Crystal & Theory & Remark & Result \\
\hline
amorphous Ta92Nb8 oxide & r2SCAN+rVV10 & a learned potential made the glass; this method failed its lab check; its conductivities tend to be low & Allen-Feldman thermal conductivity (100 K) 0.353 W/(m K); Allen-Feldman thermal conductivity (150 K) 0.468 W/(m K); Allen-Feldman thermal conductivity (200 K) 0.548 W/(m K); Allen-Feldman thermal conductivity (250 K) 0.607 W/(m K); Allen-Feldman thermal conductivity (400 K) 0.709 W/(m K); Allen-Feldman thermal conductivity (500 K) 0.744 W/(m K) \\
amorphous HfO$_{2}$-Al$_{2}$O$_{3}$-TiO$_{2}$ (17.6 mol% Al$_{2}$O$_{3}$ and 12.9 mol% TiO$_{2}$, balance HfO$_{2}$) & r2SCAN+rVV10 & a learned potential made the glass; this method failed its lab check; its conductivities tend to be low & Allen-Feldman thermal conductivity (100 K) 0.368 W/(m K); Allen-Feldman thermal conductivity (150 K) 0.533 W/(m K); Allen-Feldman thermal conductivity (200 K) 0.666 W/(m K); Allen-Feldman thermal conductivity (250 K) 0.766 W/(m K); Allen-Feldman thermal conductivity (400 K) 0.935 W/(m K); Allen-Feldman thermal conductivity (500 K) 0.990 W/(m K) \\
amorphous Ta$_{2}$O$_{5}$-BaO-TiO$_{2}$-ZrO$_{2}$ (25.7 mol% BaO, 23 mol% TiO$_{2}$ and 16.2 mol% ZrO$_{2}$, balance Ta$_{2}$O$_{5}$) & r2SCAN+rVV10 & a learned potential made the glass; this method failed its lab check; its conductivities tend to be low & Allen-Feldman thermal conductivity (600 K) 0.759 W/(m K) \\
amorphous Si36As24Te40 & r2SCAN+rVV10 & a learned potential made the glass; this method failed its lab check; its conductivities tend to be low & Allen-Feldman thermal conductivity (600 K) 0.140 W/(m K) \\
amorphous Hf$_{0.62}$Mg$_{0.17}$Zr$_{0.15}$Si$_{0.06}$O$_{1.54}$N$_{0.19}$ & r2SCAN+rVV10 & a learned potential made the glass; this method failed its lab check; its conductivities tend to be low & Allen-Feldman thermal conductivity (100 K) 0.386 W/(m K); Allen-Feldman thermal conductivity (150 K) 0.538 W/(m K); Allen-Feldman thermal conductivity (200 K) 0.653 W/(m K); Allen-Feldman thermal conductivity (250 K) 0.737 W/(m K); Allen-Feldman thermal conductivity (400 K) 0.873 W/(m K); Allen-Feldman thermal conductivity (500 K) 0.915 W/(m K) \\
amorphous Zn69In24W7 oxide & r2SCAN+rVV10 & a learned potential made the glass; this method failed its lab check; its conductivities tend to be low & Allen-Feldman thermal conductivity (100 K) 0.439 W/(m K); Allen-Feldman thermal conductivity (150 K) 0.558 W/(m K); Allen-Feldman thermal conductivity (200 K) 0.637 W/(m K); Allen-Feldman thermal conductivity (250 K) 0.690 W/(m K); Allen-Feldman thermal conductivity (400 K) 0.770 W/(m K); Allen-Feldman thermal conductivity (500 K) 0.793 W/(m K) \\
amorphous SiO$_{2}$-GeO$_{2}$-B$_{2}$O$_{3}$ (25.8 mol% GeO$_{2}$ and 7.5 mol% B$_{2}$O$_{3}$, balance SiO$_{2}$) & r2SCAN+rVV10 & a learned potential made the glass; this method failed its lab check; its conductivities tend to be low & Allen-Feldman thermal conductivity (600 K) 0.829 W/(m K) \\
amorphous La$_{2}$O$_{3}$-Al$_{2}$O$_{3}$-HfO$_{2}$ (33.6 mol% Al$_{2}$O$_{3}$ and 27.6 mol% HfO$_{2}$, balance La$_{2}$O$_{3}$) & r2SCAN+rVV10 & a learned potential made the glass; this method failed its lab check; its conductivities tend to be low & Allen-Feldman thermal conductivity (600 K) 0.893 W/(m K) \\